First-principles data

crystal; symmetry; case; theory; result; experimental value
tetragonal GdCdAsO; P4/nmm, #129; (001) biaxial strain, ε = -1.6%; r2SCANh; largest spin moment on one atom 6.782 μB; -
trigonal ordered Cd0.5Zn0.5O; P3m1, #156; -; r²SCAN; "largest longitudinal e 1.02 C/m²; largest longitudinal d 20.8 pC/N; largest shear d 42.0 pC/N; size of hydrostatic d 2.1 pC/N; largest longitudinal g 159 mV m/N; largest thickness coupling k2 5.1 %"; -
triclinic C21H13CdNO4; P-1, #2; -; r2SCAN+rVV10; "energy above hull 168 meV/atom; cohesive energy 5.46 eV/atom; density 1.86 g/cm³"; -
hexagonal calcium metaborate; P63, #173; -; r²SCAN; formation energy -2.9 eV per atom; CaB2O4 (Pbcn): formation enthalpy = -2022.1 kJ/mol (298 K)